Te2O5 (Pna2_1)
functional: HSE06
volume of the conventional unit cell: 405.2 Å³
number of atoms in the cell: 28
volume per atom: 14.47 Å³

HfCo6Ge4 (P-6m2)
functional: PET-OMat-S (machine-learned potential)
unit cell volume: 142.8 Å³
number of atoms in the cell: 11

NbSi (Pm-3m)
functional: MACE-MPA-0 (machine-learned potential)
cell volume (2 atoms): 32.84 Å³

rutile PtO2
functional: PBEsol
cell volume V (6 atoms): 65.42 Å³

pyrite-type SiO2
functional: r²SCAN
unit cell volume: 87.80 Å³
number of atoms in the cell: 12

fcc Ir (Fm-3m)
functional: PBE
unit-cell volume: 58.04 Å³
number of atoms in the cell: 4

B2 CdSr
functional: MACE-MPA-0 (machine-learned potential)
conventional cell volume (2 atoms): 67.89 Å³

Mo6NaSe8 (R-3)
functional: MACE-MPA-0 (machine-learned potential)
cell volume (hexagonal axes): 966.8 Å³
number of formula units Z: 3

Cd2HgMgSe4 (I-42m)
functional: r2SCAN+rVV10
cell volume: 446.4 Å³
number of atoms in the cell: 16

CdHg4Se5 (I-4m2)
functional: PBEsol
unit cell volume: 590.8 Å³
number of formula units Z: 2

In2PSb (P3m1)
functional: PET-OMAD-S (machine-learned potential)
conventional cell volume: 119.0 Å³
number of formula units Z: 1

Al2InP3 (I-4m2)
functional: GFN1-xTB (tight binding)
volume of the conventional unit cell: 277.0 Å³
number of formula units Z: 2

Ag4NbHfSc2 (Pmm2)
functional: PBEsol
cell volume: 146.3 Å³
number of formula units Z: 1

La2SeSAt2 (Cm)
functional: r2SCAN+D3(BJ)
conventional cell volume (12 atoms): 452.7 Å³
volume per atom: 37.73 Å³

Pt3In (I4/mmm)
functional: r²SCAN
cell volume: 130.4 Å³
number of atoms in the cell: 8

PtNbSi (F-43m)
functional: MACE-MPA-0 (machine-learned potential)
volume of the conventional unit cell: 213.8 Å³
number of atoms in the cell: 12